First-principles data

rhombohedral Pb7SSe5Te [R3m, #160], +3% axial strain along [0001] at fixed cross-section / HSE06 hybrid DFT / calculated bandgap 0.76 eV
rhombohedral LuRbO2 [R-3m, #166], in the unit cell of LuAuO2 / TM / calculated bandgap 0.00 eV
rhombohedral ZnAlSbTe [R3m, #160] / GW (G0W0 from r2SCAN) / calculated bandgap 2.28 eV
tetragonal CaMoS4 [I41/a, #88] / HSE06 hybrid DFT / calculated bandgap 1.31 eV
trigonal RbHgScF6 [P312, #149] / SOGGA / calculated bandgap 3.36 eV
rhombohedral Bi2Ga2Se3Te3 [R3m, #160], in the unit cell of Bi2Sb2Se3Te3 / HSE06 hybrid DFT / calculated bandgap 0.53 eV
hexagonal TiPdGe [P-62m, #189] / r2SCAN meta-GGA / calculated bandgap 0.00 eV
Mg3La2Cu [Pmm2] / HSE06 hybrid DFT / calculated bandgap 0.00 eV
monoclinic MnFeF5 [C2/c, #15] / r2SCAN+U / calculated bandgap 1.70 eV
trigonal CaMgAg2Al2 [P-3m1, #164] / DFT (PBEsol) / calculated bandgap 0.00 eV
orthorhombic In3Al2P2As3 [Imm2, #44], applied [100]–[001] shear of +4.5% / BLYP / calculated bandgap 0.17 eV
Rb2BaTe2O8 [P-1] / r2SCAN meta-GGA / calculated bandgap 2.89 eV